Calculated properties

Fe2C (Pbcm, orthorhombic); HSE06; magnetic moment per atom 1.49 μ_B/atom; vs measured: Fe2C (χ, C2/c): saturation moment per atom 1.17 μB
Fe2YbGe2 (I4/mmm, tetragonal); r²SCAN; magnetic moment per atom 1.03 μ_B/atom
Cr3NiO6 (P-1, triclinic); r2SCAN+U; magnetic moment per atom 0.00 μ_B/atom
PuCdRbS3 (P21/m, monoclinic); r2SCAN+rVV10; magnetic moment per atom 0.83 μ_B/atom
AlPd4Ti3 (Pmma, orthorhombic); r²SCAN; magnetic moment per atom 0.00 μ_B/atom
IrNiCr2 (P4/mmm, tetragonal); r²SCAN; magnetic moment per atom 0.00 μ_B/atom
rock-salt MnO (Fm-3m, cubic); SCAN (remark: in its own antiferromagnetic order); magnetic moment per atom 0.00 μ_B/atom
FeCoBi2O6 (R3, rhombohedral); HSE06; magnetic moment per atom 0.00 μ_B/atom
Ti5CrGa2 (P-4m2); r²SCAN; magnetic moment per atom 0.00 μ_B/atom
KEuBr3 (Cmcm); r2SCAN+rVV10; magnetic moment per atom 1.40 μ_B/atom
Cr4BeCuS8 (F-43m, cubic); r²SCAN; magnetic moment per atom 0.79 μ_B/atom
TcLi2F6 (P42/mnm, tetragonal); r²SCAN; magnetic moment per atom 0.00 μ_B/atom
Al4IrNi2Co (R-3m, rhombohedral); r²SCAN; magnetic moment per atom 0.25 μ_B/atom
SnGd2I2 (P-3m1, trigonal); r2SCAN+rVV10; magnetic moment per atom 0.00 μ_B/atom
ZnCu2MgO4 (Pmm2, orthorhombic); TASK; magnetic moment per atom 0.16 μ_B/atom
Nb2Mn3Si (P63/mmc); r²SCAN (remark: the magnetic order is undecided); magnetic moment per atom 0.00 μ_B/atom
ScCu5O4 (Pc, monoclinic); r²SCAN; magnetic moment per atom 0.00 μ_B/atom
BSb (F-43m); HSE06+D3; magnetic moment per atom 0.00 μ_B/atom
TiSc3As4 (R-3m, rhombohedral); r²SCAN (remark: the magnetic order is undecided); magnetic moment per atom 0.00 μ_B/atom
RhCoMg2Sb2 (Ibam, orthorhombic); r²SCAN; magnetic moment per atom 0.20 μ_B/atom
Re3Se2Te4 (P-6m2); LDA; magnetic moment per atom 0.00 μ_B/atom
Fe5VZr2B2 (P4/mbm, tetragonal); r²SCAN; magnetic moment per atom 0.00 μ_B/atom
URb3F8 (I4/mmm, tetragonal); r2SCAN+U; magnetic moment per atom 0.08 μ_B/atom
FeCoZn (P63/mmc), on the lattice of FeCoSi; TM; magnetic moment per atom 1.17 μ_B/atom
Mo5Fe (Cmmm); r²SCAN; magnetic moment per atom 0.00 μ_B/atom
Cu2RhNi (P4mm, tetragonal); r²SCAN; magnetic moment per atom 0.38 μ_B/atom
MnTlFrF5 (Pmmm, orthorhombic); r2SCAN+rVV10; magnetic moment per atom 0.00 μ_B/atom
perovskite SrIrO3 (Pnma); r²SCAN; magnetic moment per atom 0.20 μ_B/atom
NiPt6Fe (P4/mmm, tetragonal), -1% (001) biaxial strain; PBEsol+SOC; magnetic moment per atom 0.57 μ_B/atom
MgBa3Si2O8 (P-3m1, trigonal); r²SCAN; magnetic moment per atom 0.00 μ_B/atom
Ga6Y (P4/nbm, tetragonal); r²SCAN; magnetic moment per atom 0.00 μ_B/atom
BaSO4 (Pnma, orthorhombic); r²SCAN; magnetic moment per atom 0.00 μ_B/atom